Simulation summary

* MnMgGe (space group P4/nmm): hybrid DFT (HSE06) (remark: other calculations of this phase find no net moment) net magnetic moment 4.20 μB/formula unit
* MnCO7S (space group P21/m): r2SCAN+U+rVV10 magnetic moment per formula unit 0.00 μB
* Cs2SO4 (cesium sulfate) (space group P63mc): r2SCAN+rVV10 total spin moment 0.00 μB per formula unit
* Eu2H3Br (space group P-3m1): vdW-DF-cx+U+SOC net magnetic moment 13.92 μB/formula unit
* ZrNb6In (space group R-3m): r2SCAN+rVV10 magnetic moment per formula unit 0.00 μB
* MnSr5O6 (space group Pca21): DFT (r2SCAN) total magnetic moment per formula unit 0.00 μB
* MgI2·2H2O (space group C2/m): r2SCAN+rVV10 magnetic moment per formula unit 0.00 μB
* V3S4 (trivanadium tetrasulfide) (space group P63/m): DFT (r2SCAN) magnetic moment 0.00 μB/formula unit
* wolframite-type magnesium tungstate (space group P2/c): r2SCANh net magnetic moment 0.00 μB per formula unit
* WRu2O7 (space group Cmmm): r2SCAN+rVV10 total magnetic moment 0.00 μB/formula unit
* CrBa2Te3 (space group Pnma): r2SCAN+rVV10 total magnetic moment 4.00 μB per formula unit
* Os4FeMn3 (space group Amm2): DFT (r2SCAN) net magnetic moment 0.27 μB per formula unit
* AuV (space group P4/mmm): SCAN total magnetic moment 0.00 μB per formula unit
* GeIrO2 (space group P-3): DFT (r2SCAN) total magnetic moment per formula unit 0.00 μB
* NbFr2Br5Cl (space group I4mm): r2SCAN+rVV10 net moment 0.00 μB per formula unit
* InBi3O6 (space group Ia-3): r2SCAN+rVV10 total magnetic moment 0.00 μB per formula unit
* CoPtAuCu (space group Pmm2): DFT (PBEsol) (remark: another spin order may be lower) total spin moment 2.28 μB per formula unit
* GaFe3N (space group Pm-3m): WC total magnetic moment per formula unit 4.23 μB
* VHfO4 (space group Pmn21): DFT (PBEsol) (remark: another spin order may be lower) magnetic moment 1.00 μB/formula unit
* PbSrGeO4 (space group P212121): r2SCAN+rVV10 magnetic moment per formula unit 0.00 μB
* rutile VO2 (space group P42/mnm): DFT (LDA) total spin moment 0.97 μB/formula unit
* RbSn3As3 (space group Pnma): hybrid DFT (HSE06) total spin moment 0.00 μB per formula unit
* AlY6Se3 (space group P21/m): r2SCAN+rVV10 magnetic moment 0.00 μB/formula unit
* RuSr2O3Br (space group Pmc21): r2SCAN+rVV10 (remark: the magnetic order is undecided) total spin moment 1.00 μB/formula unit
* AgNi2Y5 (space group I4/mcm): DFT (r2SCAN) net magnetic moment 0.00 μB per formula unit
* SrSi2 (strontium disilicide) (space group P-3m1): DFT (PBE) net magnetic moment per formula unit 0.00 μB
* PaSeBr (space group Pmmn): r2SCAN+rVV10 total magnetic moment 0.00 μB per formula unit
* GaSrO (space group P2/m): DFT (r2SCAN) magnetic moment per formula unit 0.00 μB
* Ni2O3 (nickel(III) oxide) (space group R-3): r2SCAN+U net moment 2.0 μB per formula unit
* L10 NiCo: DFT (PBEsol) total magnetic moment per formula unit 2.28 μB
* BiPd6Mn (space group R-3m): DFT (r2SCAN) (remark: the magnetic order is undecided) total magnetic moment 4.85 μB/formula unit
* Co3LuB2 (space group P6/mmm): AM05 total spin moment 0.00 μB per formula unit